Computed values

- Sr2PdO3 [Immm, #71]: PET-OMat-S (machine-learned potential) volume of the unit cell (Z = 2) 186.2 Å³
- chalcopyrite AgAlSe2: PBEsol+D3(BJ) cell volume V (Z = 4) 373.8 Å³
- CrBr2 [C2/m, #12]: r²SCAN+U+rVV10 volume of the unit cell (Z = 2) 160.2 Å³
- Ti2Pd [Fmmm, #69]: MACE-MPA-0 (machine-learned potential) unit cell volume (12 atoms) 191.9 Å³, volume per atom 15.99 Å³
- InGaAlN3 [P3m1]: r²SCAN conventional cell volume 74.39 Å³, number of formula units Z 1
- ScInTe3 [P21/m, #11]: r²SCAN+D3(BJ)+SOC volume of the conventional unit cell (Z = 2) 335.8 Å³, volume per atom 33.58 Å³
- cubic AlBiO3: SCAN+rVV10 unit cell volume 52.64 Å³, number of atoms in the cell 5
- CaAlSiN3 [P21, #4]: r²SCAN cell volume V 140.2 Å³, number of atoms in the cell 12
- TiZn2In [P4/mmm]: r²SCAN+rVV10 cell volume 65.08 Å³, number of formula units Z 1
- Sc2NiZnSi2 [Pmm2]: r²SCAN+rVV10 volume of the unit cell 93.77 Å³, number of atoms in the cell 6
- HfTiSi [I4/mmm, #139]: optB88-vdW volume of the conventional unit cell 206.4 Å³, number of formula units Z 4
- Ti2S [P63/mmc, #194]: GFN1-xTB (tight binding) conventional cell volume 100.5 Å³, number of formula units Z 2, volume per atom 16.74 Å³
- Ca2ScNbO6 [P4/mmm, #123]: PBE unit-cell volume (10 atoms) 132.2 Å³, volume per atom 13.22 Å³
- zinc blende NbN: LDA conventional cell volume 103.6 Å³, number of formula units Z 4
- Cs2Fe3TiF12 [C2/m, #12]: PBE+U cell volume (36 atoms) 626.4 Å³
- PdSnSe3 [C2/m, #12]: r²SCAN+rVV10 cell volume V 529.0 Å³, number of atoms in the cell 20